[PBEsol] K2S [Fm-3m], +3% uniaxial strain along [111]: computed min. direct gap = 2.495 eV
[GW (G₀W₀@PBE)] LiF, 20 GPa: computed min. direct gap = 15.66 eV; vs experimental value: LiF (Fm-3m) at ambient pressure: band gap = 13.6 eV (direct, at zone centre)
[LDA] HfSn3S8, 2D slab, biaxial in-plane strain ε = +2%: computed min. direct gap = 0.830 eV
[GW (G₀W₀@PBE)] cubic InB3N4 [P-43m], (001) in-plane biaxial strain of +0.75%: computed min. direct gap = 4.421 eV
[PBEsol] rhombohedral Li5NCl2 [R-3m]: computed min. direct gap = 2.091 eV
[PBEsol] In2GaN3 [P-3m1]: computed min. direct gap = 0.673 eV
[GLLB-SC] Cu3TaSe4 [P-43m]: computed min. direct gap = 3.079 eV
[HSE06] ZnTe, +3% biaxial strain parallel to (001), zero out-of-plane strain: computed min. direct gap = 1.908 eV; vs experimental value: unstrained ZnTe (F-43m): band gap = 2.26 eV (298 K)
[GLLB-SC] BiSbTe3, 2D slab, two monolayers stacked with a 180° twist, tellurium above deeper-lying tellurium: computed min. direct gap = 0.943 eV
[GLLB-SC] orthorhombic Na2FBr [Pmmn], (100) in-plane biaxial strain of -0.8%: computed min. direct gap = 6.970 eV
[LDA] antifluorite Rb2Te [Fm-3m], uniaxial strain ∥ [001]: -3%, transverse dimensions constant: computed min. direct gap = 2.205 eV
[HSE06] cubic Na2Te [Fm-3m]: computed min. direct gap = 2.882 eV
[HSE06@PBE] rhombohedral MgCdS2 [R3m]: computed min. direct gap = 2.894 eV
[rev-vdW-DF2] hexagonal InGaSe2 [P-6m2]: computed min. direct gap = 0.352 eV
[GW (G₀W₀@PBE)] AlN, (0001) in-plane biaxial strain of -1%: computed min. direct gap = 5.988 eV; vs experimental value: unstrained AlN (2H, P63mc): band gap = 6.05 eV (direct)
[HSE06] trigonal Ga4TeSe2S [P3m1], +3% biaxial strain parallel to (0001), zero out-of-plane strain: computed min. direct gap = 0.957 eV